Calculated properties

DFT-r2SCAN run on Au4Ta (I4/m) finished: formation energy per atom = 0.03 eV per atom